First-principles data

We ran GGA-PBE on AuIn (R-3m) (remark: doubtful: it relaxed to a cell whose proportions differ from the given one's by over 8%) and found that its cell volume (hexagonal axes) is 133.8 Å³ and its number of formula units Z is 3.

We ran GGA-PBEsol on monoclinic InAl4BiSb4 (Cm, monoclinic) and found that its volume of the unit cell is 614.2 Å³ and its number of formula units Z is 2.